| Formula | Space group | Case | Theory | Metastable acceptor level (0/-) above E_v [eV] | Metastable double acceptor level (-/2-) above E_v [eV] |
|---|---|---|---|---|---|
| β-Ga2O3 | C2/m | Ti on Ga's site next to a vacancy of Ga | r²SCAN | 0.99 | 0.75 |